Computed values

C₅H₁₀Cl₄N₃O₂P₃ (space group P1̄) by r²SCAN+rVV10 => number of electrons in occupied 2p states per O atom 4.8, occupied O 2p band center relative to the valence band maximum -3.84 eV, number of electrons in occupied 2p states per N atom 4.4, occupied N 2p band center relative to the valence band maximum -2.57 eV, number of electrons in occupied 3p states per Cl atom 5.2, occupied Cl 3p band center relative to the valence band maximum -2.60 eV
TaNiAs2 (space group Pnma) by r2SCAN => number of electrons in occupied 5d states per Ta atom 4.2, Ta 5d-band center vs. E_F (occupied states) -3.33 eV, number of electrons in occupied 3d states per Ni atom 8.9, Ni 3d-band center vs. E_F (occupied states) -2.39 eV, number of electrons in occupied 4s states per As atom 1.6, As 4s-band center vs. E_F (occupied states) -12.13 eV
intermetallic Nb₁₄IrPt (space group Cmmm) by r2SCAN => number of electrons in occupied 4d states per Nb atom 4.2, Nb 4d-band center vs. E_F (occupied states) -1.87 eV, number of electrons in occupied 5d states per Ir atom 7.8, Ir 5d-band center vs. E_F (occupied states) -3.51 eV, number of electrons in occupied 5d states per Pt atom 8.7, Pt 5d-band center vs. E_F (occupied states) -4.37 eV
Sr14Sn3As12 (space group R3) by r²SCAN+rVV10 => number of electrons in occupied 5s states per Sn atom 1.4, occupied Sn 5s band center relative to the valence band maximum -7.41 eV, number of electrons in occupied 5p states per Sn atom 2.5, number of electrons in occupied 4s states per As atom 1.7, occupied As 4s band center relative to the valence band maximum -9.67 eV, number of electrons in occupied 4p states per As atom 4.7